Pd2HfIn [Fm-3m] | optB88-vdW | unit cell volume (Z = 4): 285.0 Å³ | volume per atom: 17.81 Å³
monoclinic CuSn<sub>2</sub> [C2/m] | mBEEF | unit cell volume: 244.7 Å³ | number of formula units Z: 4 | volume per atom: 20.39 Å³